| Crystal | Space group | System | lab value | Method | Remark | Result |
|---|---|---|---|---|---|---|
| KNaV4O9·2H2O | C2/c | - | - | r2SCAN+U | - | largest local spin moment inside an integration sphere 0.70 μ_B; min E(other magnetic orders) − min E(altermagnetic orders) -0.8 meV per magnetic atom |
| Ba5La3Se8 | R-3m | - | - | r2SCAN+rVV10 | - | position of the reflectivity dip 620 nm; R_min at the reflectivity dip 6 % |
| BaZrN2(100) | P4/nmm | 10.3 Å slab | - | LDA | - | surface electron affinity (EA) 1.71 eV |
| Ti2CuAu | P4mm | - | - | r²SCAN | metallic, and in good metals electrons carry most of the heat | B/G 2.18; longitudinal sound velocity v_L 5.07 km/s; transverse elastic wave velocity v_t 2.70 km/s; v_m 3.02 km/s; Debye temperature T_D 361 K; κ_ph,min 0.94 W m-1 K-1 |
| Zr8C3ON4 | R-3m | - | - | r²SCAN | - | Re ε_r at 633 nm wavelength -8.3; optical dielectric constant (imaginary part, 633 nm) 5.0 |
| CdAlAsSe | R3m | Vac_{Cd} defect, at the chemical potential limit most favorable to the defect | - | r2SCAN+rVV10 with HSE06 band edges | further charges may be stable | defect formation energy with E_F halfway between the VBM and CBM 1.51 eV |
| RbY(TeO3)2 | Pnma | - | - | revPBE+D3 | - | enthalpy of formation -1.86 eV per atom |
| RbAu2P | Cmcm | - | - | r2SCAN+rVV10 | - | n(Rb 4p) per atom summed over filled states 6.0; normalized first moment of the occupied Rb 4p projected density of states about the VBM -11.46 eV; n(Au 5d) per atom summed over filled states 9.7; normalized first moment of the occupied Au 5d projected density of states about the VBM -3.88 eV; n(P 3p) per atom summed over filled states 4.1; normalized first moment of the occupied P 3p projected density of states about the VBM -3.17 eV |
| Zn2(SeO3)Cl2 | P21/c | - | - | r2SCAN+rVV10 | - | theoretical bandgap in the monolayer limit 4.71 eV |
| PtSi | P63/mmc | - | PtSi (B31, Pnma): band gap = 0 eV (a metal, no gap) | r²SCAN | - | theoretical energy gap 0.00 eV |
| ordered Sr0.5Ca0.5Se | R-3m | - | - | r2SCAN and r2SCAN+rVV10 | - | static dielectric constant ε_0 10.5 |
| Ti2W2AlC3 | P63/mmc | neutral Al vacancy, Al-rich | - | r²SCAN | - | E_form 1.73 eV |
| ordered Ba0.8Sr0.2F2 | I4/m | 300 K | - | r²SCAN | - | lattice thermal conductivity 4.6 W m-1 K-1; phonon thermal conductivity of the isotopically pure crystal 4.6 W m-1 K-1; lattice thermal conductivity κ_L for 100 nm grains 3.0 W m-1 K-1; thermal diffusivity of the lattice 2.3 mm²/s; volumetric specific heat at constant volume 2.02 MJ/(m³ K); heat-capacity-weighted phonon–phonon linewidth in per cent of frequency 2.9 |
| SrGa2O4 (strontium gallate) | P21/c | 300 K | - | r²SCAN | - | lattice contribution to the thermal conductivity along a within one grain of size 100 nm 1.2 W m-1 K-1; b-axis κ_ph within one 100 nm crystallite 1.3 W m-1 K-1; κ_L along c in a single 100 nm grain 1.3 W m-1 K-1 |
| Sb2S3 (antimony sulfide) | C2/m | Cl_{S} defect, Wyckoff 4i, x = 0.43, y = 0, z = 0.66, growth conditions giving the defect its lowest formation energy | - | r2SCAN+rVV10 with HSE06 band edges | further charges may be stable | energy of formation for net charge +1 with the electron chemical potential at the VBM -0.44 eV |
| KSrTiF6 | Imma | - | - | r2SCAN+U | - | theoretical E_g^dir 2.04 eV |
| Sr2Pd4CuGa3 | P-4m2 | - | - | r²SCAN | - | theoretical energy gap 0.00 eV |
| CaAlTeO6 | P-31c | - | - | r²SCAN | - | mean Bader basin volume V_Bader of Ca 12.0 Å³; mean Bader basin volume V_Bader of Al 3.2 Å³; mean Bader basin volume V_Bader of Te 8.5 Å³; mean Bader basin volume V_Bader of O 14.5 Å³ |
| Rh2CuZn6 | C2/m | - | - | r²SCAN | - | ε_2^inter(3 eV) 12; ε_2^inter(5 eV) 8.2 |
| Pd5Au2O8 | P21/c | - | - | Meep, on r2SCAN with the gap of HSE06 | - | WGP ER (λ = 193 nm) 38.1 dB; wire grid polarizer transmission (193 nm) 26 % |
| PtCu6Tl | P-6m2 | - | - | r²SCAN | doubtful | D(E) averaged from about 0.2 eV below to about 0.2 eV above E_F 0.309 states/eV per atom |
| antiperovskite Ni3InN | - | - | - | r²SCAN | - | cell volume per atom 11.3 Å^3/atom |
| Ag2PdF5 | C2/c | - | - | r²SCAN | - | cell volume per atom 14.3 Å^3/atom |
| BiZnO2F | P21/m | - | - | HSE06 | - | theoretical energy gap 4.42 eV |